First-principles data

tetragonal AsCa2LaO12Si2Zn2 (No. 142) | DFT-r2SCAN | unit cell volume: 1880 Å³ | number of atoms in the cell: 160
hexagonal Ag2Ba (No. 191) | DFT (LDA) | unit cell volume (Z = 1): 81.67 Å³
monoclinic BaCdCu4O6 (No. 12) | MACE-MPA-0 (machine-learned potential) | unit cell volume (Z = 2): 331.7 Å³ | volume per atom: 13.82 Å³
monoclinic Hf2Se7TeZr2 (No. 8) | r2SCAN+D3(BJ) | unit cell volume: 627.8 Å³ | number of atoms in the cell: 24
monoclinic Al2AuGaSb4 (No. 8) | DFT-r2SCAN | unit cell volume: 468.4 Å³ | number of formula units Z: 2
tetragonal FeGa3Ir2 (No. 123) | DFT-r2SCAN | unit cell volume (6 atoms): 78.38 Å³
In6PBi4Sb (P3m1) | MS1 | unit cell volume: 426.4 Å³ | number of atoms in the cell: 12
rhombohedral Al3MgPd3 (No. 166) | DFT-r2SCAN | unit cell volume (hexagonal axes): 337.3 Å³ | number of formula units Z: 3 | volume per atom: 16.06 Å³
tetragonal zircon BiO4V | r2SCAN+rVV10 | unit cell volume: 340.1 Å³ | number of atoms in the cell: 24
cubic Laves phase Co2Nb | HSE12 | unit cell volume: 294.6 Å³ | number of atoms in the cell: 24 | volume per atom: 12.27 Å³
V2MnAl (P42/mmc) | DFT-PBEsol | unit cell volume (8 atoms): 100.2 Å³
SrPd2F11 (I4/mcm) | DFT-r2SCAN | unit cell volume: 847.8 Å³ | number of atoms in the cell: 56
Cs2MgSn3Se8 (P212121) | DFT-r2SCAN | unit cell volume (Z = 4): 1971 Å³ | volume per atom: 35.20 Å³
cubic BiF6Rb2Tl (No. 225) | r2SCAN+rVV10 | unit cell volume: 895.2 Å³ | number of atoms in the cell: 40
orthorhombic NbSi2Ti (No. 71) | DFT-PBE | unit cell volume: 122.6 Å³ | number of atoms in the cell: 8 | volume per atom: 15.32 Å³
monoclinic Si8TaTiZr2 (No. 3) | MACE-MPA-0 (machine-learned potential) | unit cell volume (Z = 1): 183.3 Å³ | volume per atom: 15.27 Å³